Computed values

1. RhCuZn6 in Pmm2: r2SCAN ratio of absorption cross-section to particle volume for a small sphere suspended in water at wavelengths of 400 to 700 nm 17 μm²/μm³, ratio of absorption cross-section to particle volume for a small sphere suspended in water at wavelengths of 700 to 1350 nm 3.7 μm²/μm³
2. Ca3N2 in R-3c, N vacancy, in the growth that favours it most: r²SCAN with HSE06 band edges (remark: further charges may be stable) defect formation energy at mid-gap 0.39 eV
3. YTi(PO4)2 in C2: HSE06 largest absolute integrated magnetization in any Ti atomic sphere 0.69 μ_B
4. K2P in R-3m, #166: HSE06 computed band-gap energy 0.7 eV